Q: What does HSE06 give for a nearest-neighbor Mg(Ga)–v(Ga) pair in zinc-blende GaAs (remark: Mg_Ga–v_Ga(0) can rearrange into a lower defect; the host may rearrange around Mg_Ga–v_Ga(0); Mg_Ga–v_Ga can rearrange into a lower defect)?
A: The metastable E(0/-1) - E_VBM is 0.61 eV and the metastable E_CBM - E(0/-1) is 0.74 eV.

Q: What does HSE06 on a learned potential's paths give for Li vacancy diffusion in LiKTe (space group P4/nmm, No. 129) (ion charge: 1, path: the easiest)?
A: The migration barrier is 0.62 eV.

Task: estimate the PBEsol+DMFT at 600 K with J = 0.73 eV and a fixed double counting, paramagnetic result for GaCr3 (space group Pm-3n, No. 223) (j: 0.73, double counting: fixed, bands: pbesol, kelvin: 600).
Answer: DMFT spectral gap in the paramagnetic state 0.0 eV, DMFT mass renormalization 2.08, Sommerfeld parameter γ per f.u. in dynamical mean-field theory (DMFT) 17.5 mJ/(mol K²), largest long-lived local moment along one axis in paramagnetic DMFT 0.93 μ_B and maximum instantaneous local moment along a single axis (DMFT) 2.48 μ_B

Q: What does r2SCAN with hybrid band edges give for amorphous Nb0.5Sc0.5O1.22N0.52 on GaN (remark: a learned potential made the glass)?
A: The valence band offset (VBO, hole barrier) is -0.086 eV.